Computed values

When AlHfMg (space group Cmcm) is calculated with PET-MAD, harmonic, at constant volume, on a structure that the potential relaxed and DFT didn't, the lattice specific heat Cv at 298 K (harmonic phonons, ML potential) is 69.0 J/(mol K). We ran r2SCAN on ordered Hf0.5Zr0.5CoH3 (space group Amm2) and found that its energy above the hull (EAH) is 0.0 meV per atom, its E_coh is 3.97 eV per atom, its density of states at the Fermi energy is 0.27 per eV per atom, its unrenormalized Sommerfeld coefficient γ0 is 3.15 mJ/(mol K²), its mass density is 8.34 g/cc and its ΔHf (incl. SOC) is -0.419 eV per atom.